Computed values

Mg5ZnO6 [P31m] by MACE-MPA-0+D3(BJ) (machine-learned potential) → unit cell volume (12 atoms) 142.3 Å³
La8Bi3Sb3 [C2] by DFT (r2SCAN) → volume of the unit cell 948.9 Å³, number of formula units Z 2, volume per atom 33.89 Å³
Rb7Ce4GdS12 [P2/m] by r2SCANh → cell volume (24 atoms) 720.7 Å³, volume per atom 30.03 Å³
Ca3In2Ga3 [Cmcm] by DFT (r2SCAN) → unit cell volume 786.2 Å³, number of formula units Z 4
ordered AlSe0.5S0.5 [Cm] by r2SCAN+D3(BJ) (remark: doubtful) → conventional cell volume 193.9 Å³, number of atoms in the cell 8
GaAlS2 [R3m] by r2SCAN+rVV10 → unit-cell volume (hexagonal axes) 259.3 Å³, number of formula units Z 3
LiCoAsO4 [Cmcm] by r2SCAN+U → volume of the conventional unit cell 297.9 Å³, number of atoms in the cell 28
Al4Se3S [P3m1] by PBE+D3(BJ) → volume of the unit cell 189.5 Å³, number of formula units Z 1
SiGe [P-3m1] by DFT (r2SCAN) → unit cell volume 171.5 Å³, number of formula units Z 4
α-NaVO3 by r2SCAN+D3 → conventional cell volume 538.4 Å³, number of atoms in the cell 40
δ-AuSn [P6_3/mmc] by DFT (r2SCAN) → unit cell volume (Z = 2) 92.16 Å³, volume per atom 23.04 Å³
ordered Hf0.25Ti0.75B2 [P6/mmm] by DFT (LDA) → volume of the unit cell 102.9 Å³, number of atoms in the cell 12
CuCN [P6mm] by r2SCAN+D3(BJ) (remark: doubtful: two programs disagree under rev-vdW-DF2) → unit cell volume (Z = 1) 44.14 Å³
Cu6AuSi [P-6m2] by DFT (r2SCAN) → unit cell volume (Z = 1) 99.20 Å³
α-NaMnO2 by DFT-PBE (remark: not the ground state) → volume of the unit cell 90.90 Å³, number of atoms in the cell 8
Hf2ZrSeTe5 [P3m1] by r2SCAN+D3(BJ) → unit cell volume 268.8 Å³, number of formula units Z 1